Simulation summary

Q: What does PBEsol give for NbGaCl6 (R-3, No. 148)?
A: The lowest zone-centre optic mode frequency (negative when imaginary) is 37.03 cm-1.

Q: What does PET-OMat-S (machine-learned potential) give for NiSbSe (Pmn21)?
A: The lowest zone-centre optic mode frequency (negative when imaginary) is 82.36 cm-1.

Task: estimate the PBEsol result for Sr2IrSnN2 (Pmmm, No. 47).
Answer: lowest zone-centre optic mode frequency (negative when imaginary) -31.24 cm-1

Q: What does r2SCAN give for lanthanum lutetium oxide (R-3, No. 148)?
A: The lowest zone-centre optic mode frequency (negative when imaginary) is 110.7 cm-1, the lattice thermal conductivity at 300 K, averaged over x, y and z is 6.115 W m-1 K-1, the κ_L perpendicular to c at 300 K is 6.445 W m-1 K-1, the lattice contribution to the c-axis thermal conductivity at 300 K is 5.455 W m-1 K-1 and the average κ_L at 300 K (isotopically pure) is 6.116 W m-1 K-1.

Task: estimate the rVV10 result for CaSn2Br6 (R-3m, No. 166).
Answer: lowest zone-centre optic mode frequency (negative when imaginary) 18.68 cm-1

Task: estimate the r2SCAN+D3(BJ) result for GaAlO3 (R3m, No. 160) (at p = 1 GPa).
Answer: lowest zone-centre optic mode frequency (negative when imaginary) 144.2 cm-1, lattice thermal conductivity at 300 K, averaged over x, y and z 6.487 W m-1 K-1, κ_L perpendicular to c at 300 K 6.134 W m-1 K-1, lattice contribution to the c-axis thermal conductivity at 300 K 7.193 W m-1 K-1 and average κ_L at 300 K (isotopically pure) 6.506 W m-1 K-1

Task: estimate the rVV10 result for TeSe2 (C2, No. 5) (uniaxial strain ∥ [010]: +1.6%) (remark: doubtful: it relaxed to a cell whose proportions differ from the given one's by over 8%).
Answer: lowest zone-centre optic mode frequency (negative when imaginary) 101.2 cm-1

Task: estimate the r2SCAN+D3(BJ) result for SnZnSe2 (R3m, No. 160) (at p = 2 GPa).
Answer: lowest zone-centre optic mode frequency (negative when imaginary) 39.55 cm-1